Calculated properties

| crystal | symmetry | theory | result |
|---|---|---|---|
| lanthanum niobium oxide (La$_6$NbO$_{12}$) | R$\bar{3}$ | DFT-r2SCAN | La phonon band center 121 cm-1; Nb phonon band center 203 cm-1; O phonon band center 332 cm-1 |
| copper chromium selenide (CuCr$_5$Se$_8$) | F$\bar{4}$3m | DFT-r2SCAN | Cu phonon band center 130 cm-1; Cr phonon band center 208 cm-1; Se phonon band center 152 cm-1 |